Q: What does DFT-PBE give for BeCdZnTe3 [P3m1, No. 156]?
A: The volume of the unit cell (6 atoms) is 175.9 Å³ and the volume per atom is 29.32 Å³.

Q: What does r2SCAN+D3(BJ)-ATM give for InAlZnO4 [R3m, No. 160]?
A: The volume of the unit cell (hexagonal axes, 21 atoms) is 233.4 Å³ and the volume per atom is 11.11 Å³.

Q: What does r2SCAN+rVV10 give for Cs2SrICl3 [P4/nmm, No. 129]?
A: The volume of the unit cell is 571.5 Å³ and the number of formula units Z is 2.

Task: estimate the DFT-r2SCAN result for LuO2 [C2/m, No. 12].
Answer: volume of the unit cell 145.2 Å³, number of formula units Z 4 and volume per atom 12.10 Å³

Task: estimate the r2SCAN+rVV10 result for Cs3HgH4Cl [I4/mcm, No. 140].
Answer: volume of the unit cell 996.1 Å³ and number of formula units Z 4

Q: What does DFT-r2SCAN give for MnNiO2 [Cmmm, No. 65] (remark: doubtful)?
A: The volume of the unit cell (Z = 4) is 159.2 Å³ and the volume per atom is 9.947 Å³.

Task: estimate the DFT-r2SCAN result for NaZnCdAlSe3S [P1, No. 1].
Answer: volume of the unit cell 200.1 Å³, number of atoms in the cell 8 and volume per atom 25.01 Å³

Q: What does DFT-r2SCAN give for ZnB2S4 [Pc]?
A: The volume of the unit cell (Z = 2) is 220.2 Å³.

Task: estimate the r2SCAN+rVV10 result for TiSnVS6 [P-31c, No. 163].
Answer: volume of the unit cell (Z = 2) 362.8 Å³ and volume per atom 20.16 Å³

Task: estimate the DFT-r2SCAN result for ordered ZnS0.375Se0.5Te0.125 [P4/mmm, No. 123].
Answer: volume of the unit cell (16 atoms) 298.5 Å³ and volume per atom 18.66 Å³

Task: estimate the DFT-PBEsol result for Sc3Ru2Au [P4/mmm].
Answer: volume of the unit cell 100.6 Å³ and number of formula units Z 1

Task: estimate the DFT-r2SCAN result for WAlB MAB phase.
Answer: volume of the unit cell 138.4 Å³ and number of atoms in the cell 12

Q: What does DFT-PBEsol give for Si5C [P3m1, No. 156]?
A: The volume of the unit cell is 99.28 Å³ and the number of atoms in the cell is 6.

Q: What does WC give for Sc2C3N6 [C2/m, No. 12]?
A: The volume of the unit cell (22 atoms) is 235.2 Å³ and the volume per atom is 10.69 Å³.

Task: estimate the r2SCAN+U result for Fe2F7 [P2_1, No. 4].
Answer: volume of the unit cell 228.6 Å³ and number of formula units Z 2

Task: estimate the DFT-r2SCAN result for CuO [P4_2/mmc, No. 131].
Answer: volume of the unit cell 42.92 Å³, number of formula units Z 2 and volume per atom 10.73 Å³

Task: estimate the r2SCAN0 result for MnGeO3 [Pbca].
Answer: volume of the unit cell (80 atoms) 965.6 Å³

Q: What does DFT-r2SCAN give for GdAl23TiSi5O48 [Pm, No. 6]?
A: The volume of the unit cell (Z = 1) is 755.8 Å³ and the volume per atom is 9.690 Å³.

Q: What does DFT-r2SCAN give for Cd4AtCl7 [P1, No. 1]?
A: The volume of the unit cell (12 atoms) is 402.9 Å³.

Q: What does DFT-r2SCAN give for SrCu2Al5 [Immm, No. 71]?
A: The volume of the unit cell (16 atoms) is 285.1 Å³.

Task: estimate the DFT-PBEsol result for HfWC2 [R-3m, No. 166].
Answer: volume of the unit cell (hexagonal axes, Z = 3) 133.4 Å³

Task: estimate the DFT (LDA) result for SbScSeTe2 [R3m, No. 160].
Answer: volume of the unit cell (hexagonal axes) 411.0 Å³ and number of formula units Z 3

Q: What does DFT-PBEsol give for W3Mo2Si10 [Fmmm, No. 69]?
A: The volume of the unit cell is 800.7 Å³, the number of formula units Z is 4 and the volume per atom is 13.34 Å³.

Task: estimate the DFT-r2SCAN result for Zr4C2BiAs [P-6m2].
Answer: volume of the unit cell (8 atoms) 141.1 Å³

Task: estimate the DFT-r2SCAN result for Sr2Pd6Ge [P-3m1, No. 164].
Answer: volume of the unit cell (9 atoms) 171.2 Å³

Task: estimate the rVV10 result for MoNCl3 [P-1].
Answer: volume of the unit cell (20 atoms) 492.8 Å³

Task: estimate the SOGGA result for KLi2CuO2 [I4/mmm].
Answer: volume of the unit cell 152.0 Å³ and number of atoms in the cell 12

Task: estimate the DFT-HSE06 result for SnMg5Se4Te2 [P3m1, No. 156].
Answer: volume of the unit cell (12 atoms) 364.6 Å³ and volume per atom 30.38 Å³

Q: What does r2SCAN+rVV10 give for Ba2Sr2P2O [I4/mmm, No. 139]?
A: The volume of the unit cell (Z = 2) is 393.8 Å³.

Task: estimate the DFT (LDA) result for Ba2ZnO2Br2 [C2/m, No. 12].
Answer: volume of the unit cell (Z = 2) 317.0 Å³

Q: What does DFT-PBEsol give for Ti6ScInN2 [P4/mmm, No. 123]?
A: The volume of the unit cell is 146.0 Å³ and the number of formula units Z is 1.

Q: What does DFT-PBE give for CuIn [R-3m, No. 166]?
A: The volume of the unit cell (hexagonal axes, Z = 3) is 111.6 Å³.